Calculated properties

| compound | symmetry | functional | remark | result |
|---|---|---|---|---|
| montroseite VO(OH) | - | r2SCAN+U | - | unit-cell volume 140.6 Å³; number of formula units Z 4 |
| Mg5ZnTe6 | P-31m | OFR2 | - | volume of the conventional unit cell 301.0 Å³; number of formula units Z 1 |
| PtS2 | P21/c | r2SCAN+rVV10 | - | unit cell volume (6 atoms) 117.0 Å³; volume per atom 19.50 Å³ |
| Ca3Zr2O7 | Cmc21 | DFT-r2SCAN | - | unit cell volume 647.0 Å³; number of formula units Z 4 |
| InBNSb | R3m | PET-OMat-S (machine-learned potential) | - | volume of the conventional unit cell (hexagonal axes) 212.8 Å³; number of formula units Z 3; volume per atom 17.73 Å³ |
| Y2Rh3Cu | R-3m | DFT (LDA) | - | cell volume (hexagonal axes) 294.7 Å³; number of atoms in the cell 18 |
| Cu2SnSb | P-6m2 | PET-OMat-S (machine-learned potential) | - | cell volume V 77.95 Å³; number of formula units Z 1 |
| Sc10Sb3P5Te2 | Amm2 | DFT-r2SCAN | - | unit cell volume (Z = 2) 891.6 Å³ |
| D022 VAl3 | - | DFT-HSE06 | - | volume of the unit cell 115.0 Å³; number of formula units Z 2 |
| NbW2Se2S3Cl | Pm | HSE06+D3 | - | conventional cell volume 323.5 Å³; number of atoms in the cell 18 |
| BiCuOSe | P4/nmm | vdW-DF-cx | - | unit cell volume (Z = 2) 136.3 Å³ |
| Al2Fe3Ge | R-3m | DFT-PBEsol | not the ground state | conventional cell volume (hexagonal axes, Z = 3) 226.6 Å³; volume per atom 12.59 Å³ |
| HfNb3Si4 | Pm | DFT-PBEsol | - | unit cell volume (8 atoms) 124.4 Å³; volume per atom 15.55 Å³ |
| Cs2(OH)I | P21/m | r2SCAN+rVV10 | - | unit cell volume (Z = 2) 333.6 Å³ |
| CaPb2SnTe4 | P4/mmm | DFT-r2SCAN | - | volume of the unit cell 270.8 Å³; number of formula units Z 1 |
| TaPt | Pm-3m | DFT-PBEsol | - | unit cell volume (2 atoms) 33.10 Å³ |